Calculated properties

NbSiSeBr7 (No. 5); r2SCAN+D4; cell volume 1266 Å³; number of atoms in the cell 40
BaHgIn (No. 44); r2SCAN+rVV10; cell volume (Z = 4) 375.8 Å³
MgZn3O4 (No. 221); revPBE; cell volume 81.94 Å³; number of formula units Z 1
SrMgO4 (C2); PBEsol; cell volume 145.5 Å³; number of atoms in the cell 12
GaBP2 (Cmmm); PET-MAD-S 1.6 (machine-learned potential); cell volume 264.4 Å³; number of formula units Z 4
Sb2AsS2 (C2/m); r2SCAN+rVV10; cell volume 490.8 Å³; number of atoms in the cell 20; volume per atom 24.54 Å³
MgCd3S2Se2 (No. 166); SevenNet-l3i5 (machine-learned potential); cell volume (hexagonal axes) 518.1 Å³; number of formula units Z 3; volume per atom 21.59 Å³
K4Li4Se3S (No. 107); PBEsol; cell volume 555.0 Å³; number of formula units Z 2
Hg2Zn3Se5 (No. 44); SevenNet-0 (machine-learned potential); cell volume 528.2 Å³; number of formula units Z 2; volume per atom 26.41 Å³
Al4P3Sb (Amm2); r2SCAN; cell volume (16 atoms) 361.2 Å³
BaTe2O6 (No. 63); r2SCAN; cell volume (Z = 4) 530.6 Å³
InGaS2 (No. 160); LDA; cell volume (hexagonal axes) 272.0 Å³; number of atoms in the cell 12
InAl3P2Sb2 (No. 156); r2SCAN+D3(BJ)-ATM; cell volume 206.8 Å³; number of formula units Z 1
Zr2CuAg (No. 99); r2SCAN; cell volume (4 atoms) 74.76 Å³
Na2FePdF7 (No. 74); r2SCAN+U; cell volume 594.9 Å³; number of atoms in the cell 44
Ba2Zn3Ga (No. 8); r2SCAN; cell volume 337.9 Å³; number of atoms in the cell 12
hcp Ag; PBEsol; cell volume 33.33 Å³; number of atoms in the cell 2
NaMgBO3 (No. 15); CHGNet 0.3.0 (machine-learned potential); cell volume (Z = 4) 247.9 Å³; volume per atom 10.33 Å³
ScO2 (No. 12); optB88-vdW; cell volume 128.7 Å³; number of atoms in the cell 12; volume per atom 10.72 Å³
Cs2TiMoN4 (No. 216); PBE; cell volume 660.2 Å³; number of formula units Z 4
Ti2Si3C5 (No. 8); r2SCAN; cell volume 228.5 Å³; number of formula units Z 2
HfRu2Cd (No. 123); r2SCAN; cell volume (4 atoms) 65.56 Å³
Fe2Pt3Al (No. 123); r2SCAN; cell volume 84.18 Å³; number of atoms in the cell 6; volume per atom 14.03 Å³
MoVB4 (No. 191); r2SCAN; cell volume 49.41 Å³; number of atoms in the cell 6
RbZnP (No. 194); PBEsol; cell volume 153.0 Å³; number of formula units Z 2; volume per atom 25.50 Å³
Mn3Fe9Co4 (No. 47); PBE; cell volume (Z = 1) 182.4 Å³; volume per atom 11.40 Å³
KCrAs2S7 (No. 5); SevenNet-0 (machine-learned potential); cell volume (Z = 2) 592.6 Å³
Cd3Hg2ZnS6 (No. 156); Stillinger-Weber (force field); cell volume 287.9 Å³; number of formula units Z 1
ZnBi2O6 (P42/mnm); r2SCAN; cell volume 231.7 Å³; number of formula units Z 2; volume per atom 12.87 Å³
Zr2NbAg (No. 123); r2SCAN-L; cell volume (4 atoms) 81.83 Å³
SrLu2Ga2OS6 (No. 149); r2SCAN+rVV10; cell volume 282.6 Å³; number of atoms in the cell 12
wurtzite InP (No. 186); Vashishta (force field); cell volume 103.4 Å³; number of atoms in the cell 4; volume per atom 25.84 Å³